Calculated properties

formula	symmetry	system	method	result
La2Pd5Pt5	Pmmm	-	r2SCAN meta-GGA	real permittivity ε′ at 633 nm -6.7; absorptive part ε_2 of the complex permittivity for 633 nm light 26
Bi2RuAlO6	R-3	+1% biaxial strain in the (0001) plane	revTPSS	net magnetization 0.10 μ_B/atom
chalcopyrite GaAlAs2	-	V(Ga), at the allowed chemical potentials that minimize its formation energy	r2SCAN with HSE06 band edges	energy of formation for net charge -1 with the electron chemical potential at the VBM 3.71 eV; energy of formation for net charge -2 with the electron chemical potential at the VBM 4.49 eV; energy of formation for net charge -3 with the electron chemical potential at the VBM 5.71 eV
Na(N2H4)2(BH4)	Cc	-	r2SCAN meta-GGA	dimensionless Fröhlich hole–phonon coupling constant 13.3; effective LO phonon energy ħω_LO 35 meV